compound	space group	functional	remark	energy of mixing from LiZnAs and LiCdAs in the F-43m structure [meV/atom]
cubic As4CdLi4Zn3	P-43m, #215	r2SCANh	doubtful: it includes the strain energy of another functional's geometry	8.056